Crystal	Symmetry	Method	Result
LiSn₂C₄	Amm2, #38	DFT (PBE)	unit cell volume 219.4 Å³; number of formula units Z 2
Zr₆InSb	Pm-3, #200	DFT (PBEsol)	unit cell volume 172.6 Å³; number of formula units Z 1; volume per atom 21.58 Å³
K3BaNb2Mo2O12	Fdd2	r2SCAN meta-GGA	unit cell volume (Z = 8) 2034 Å³
SeOCl₂	Pmn2₁, #31	r2SCAN meta-GGA	unit cell volume 212.6 Å³; number of atoms in the cell 8; volume per atom 26.58 Å³
Cu₂Ag₂Al₃	P1, #1	DFT (PBEsol)	unit cell volume 101.4 Å³; number of atoms in the cell 7
HfPtAu₂	P4/mmm, #123	DFT (PBEsol)	unit cell volume 69.25 Å³; number of formula units Z 1; volume per atom 17.31 Å³
SrMnGa2O6	P21/c	r²SCAN+U	unit cell volume (Z = 8) 880.8 Å³
Ti₂TaV₃C₄	P-3m1, #164	r²SCAN+rVV10	unit cell volume 115.5 Å³; number of formula units Z 1
vanadium pentoxide (V₂O₅)	Cc, #9	r2SCAN meta-GGA	unit cell volume 376.3 Å³; number of atoms in the cell 28
Na₄Fe₃F₁₂	P1, #1	r²SCAN+U	unit cell volume (19 atoms) 239.6 Å³
SnHg3S4	P-43m	PET-MAD-S 1.6 (machine-learned potential)	unit cell volume (Z = 1) 224.2 Å³
Y₄PNS₂	P2/m, #10	OFR2	unit cell volume 155.9 Å³; number of atoms in the cell 8; volume per atom 19.49 Å³
BeCu₂SnSe₂S₂	C2, #5	HSE06 hybrid DFT	unit cell volume 321.6 Å³; number of formula units Z 2
Ag₂InGaTeSe₃	P1, #1	DFT (PBEsol)	unit cell volume 216.7 Å³; number of formula units Z 1; volume per atom 27.09 Å³
Cr₃O₅	C2/c, #15	r²SCAN+U	unit cell volume 316.2 Å³; number of atoms in the cell 32
ReNiSn	F-43m, #216	MS-PBEl	unit cell volume 201.0 Å³; number of atoms in the cell 12